Computed values

formula  symmetry  theory  volume [Å³ per atom]
CdSnMg2Te4  I-4  LDA  34.8
Ga₂Au₄CuLa  R-3m  r²SCAN  19.1
Zr2N  P42/mnm  PET-OMAD-S (machine-learned potential)  15.7
Zn₂Cu₂Sc  I4/mmm  r²SCAN  15.3